DFT results

- CClP in I4mm, at 1.5 GPa: PBEsol+D3(BJ) volume per atom 24.2 A^3/atom
- C16H12Ag2N8 in P-1, valence-band holes: r2SCAN with spin–orbit coupling Seebeck coefficient α for a doping density of 1e+18/cm³ at 900 K 722 uV/K, Seebeck coefficient α for a doping density of 1e+19/cm³ at 900 K 523 uV/K, Seebeck coefficient α for a doping density of 1e+20/cm³ at 900 K 325 uV/K, Seebeck coefficient α for a doping density of 1e+21/cm³ at 900 K 125 uV/K
- Sc5Hf3N8 in R-3m, (01-12) surface: DFT-r2SCAN (remark: on the Sc3HfN4 side of (01−12), next to N and Sc) r2SCAN H2* dissociation barrier 0.66 eV, dissociative adsorption barrier of gas-phase H2 (r2SCAN) 0.557 eV, dissociative chemisorption energy of H2 with fragments on neighbouring sites at the r²SCAN level 0.50 eV, r2SCAN transition-state energy for H2 dissociation 0.56 eV
- PtAg3F7 in Cm, neutral Pt self-interstitial (Pt_i), 33-atom cell, from the pure elements: optB86b-vdW (remark: doubtful: it includes the strain energy of another functional's geometry) energy of formation 1.71 eV
- BaIn4Sn2 in Cmmm: DFT-r2SCAN 11 component of the elastic stiffness tensor in Voigt notation 34.0 GPa, 12 component of the elastic stiffness tensor in Voigt notation 35.7 GPa, 13 component of the elastic stiffness tensor in Voigt notation 42.6 GPa, 22 component of the elastic stiffness tensor in Voigt notation 57.6 GPa, 23 component of the elastic stiffness tensor in Voigt notation 29.9 GPa, 33 component of the elastic stiffness tensor in Voigt notation 36.9 GPa
- BaAl2P4O14 in P-1, H interstitial (H_i): r2SCAN with HSE06 band edges E(1-/1+) - E_VBM 4.24 eV, E_CBM - E(1-/1+) 3.24 eV
- GdFe(CN)6·4H2O in Cmcm: r2SCAN+rVV10 effective valence band density of states (300 K) 1.6e+20 cm⁻³, ΔE to next VB (same spin) 0.00 eV, magnitude of the VBM offset between spin channels 0.57 eV
- TcCuO4 in P3_121: DFT-r2SCAN bulk modulus B0 9 GPa